[LAK] KSrGeO3F (space group P-6m2): conventional cell volume (Z = 1) = 135.3 Å³
[DFT-r2SCAN] Pb₂IF₃ (space group Cmcm): volume of the unit cell (Z = 4) = 591.1 Å³, volume per atom = 24.63 Å³